According to LDA, AsNO in I212121 (on the lattice of PNO) has a calculated direct band gap of 3.030 eV. According to r2SCAN+rVV10, the Bi4Se3(0001)/SrO(100) interface has a shortest nearest-neighbor distance across the interface of 3.32 Å and a dipole potential step across the interface of 0.932 eV. According to r2SCAN, the LiPd2Ag3(110) surface in P4/mmm, no. 123 has a vacuum work function of 4.28 eV. At the r2SCAN level, a Ti2Pd3 contact to Ge(111) shows an interface energy per unit area of -0.02 J m⁻². According to r2SCAN, Pt3Cu2Zn4 in C2/m, no. 12 has a stiffness matrix element C46 of -0.6 GPa. At the PET-OMAD-S (machine-learned potential) level, La2PdAs2 in P63/mmc shows a K0 of 79 GPa. At the r2SCAN level, FrCuF3 in I4/mcm, no. 140 shows a conduction-band density-of-states effective mass of 4.9 mₑ, an electron effective density of states (Nc) at room temperature of 2.7e+20 cm^-3, a gap to the next-higher conduction band in the same spin channel of 0.02 eV, a hole effective mass of 4.8 mₑ, a hole density-of-states effective mass of 4.5 mₑ and an effective DOS Nv (T = 300 K) of 2.4e+20 cm^-3. At the r2SCAN level, one oxygen and one sulfur atom with their lattice sites swapped in cubic zirconium oxide sulfide (charge: 0) shows an energy required to interchange two atoms on nearby lattice sites of 2.62 eV. According to r2SCAN+rVV10, Fm-3m SnTe(111) on Fm-3m K2O(111) has an ideal work of separation of 0.95 J m⁻², a shortest nearest-neighbor distance across the interface of 2.06 Å and a dipole potential step across the interface of 3.36 eV. At the B3LYP level, KAl3(SO4)2(OH)6 in R-3m shows an elastic stiffness constant C33 of 55.3 GPa, an elastic stiffness constant C44 of 33.5 GPa and an elastic stiffness constant C66 of 63.9 GPa. According to r2SCAN+U, Cu2V3Sb(PO4)6 in P1, no. 1 has a minimum phosphorus–oxygen bond distance d_min of 1.48 Å, a minimum vanadium–oxygen bond distance d_min of 1.88 Å, a minimum antimony–oxygen bond distance d_min of 1.93 Å and a minimum copper–oxygen bond distance d_min of 1.94 Å. At the G₀W₀@r2SCAN (with r2SCAN's spin-orbit coupling added) level, ordered Cs0.5Rb0.5Te in Pmc21, no. 26 shows a calculated min. direct gap (G0W0, incl. SOC) of 2.44 eV and a calculated energy of the minimum direct gap above Eg in G₀W₀ with SO coupling of 0.09 eV.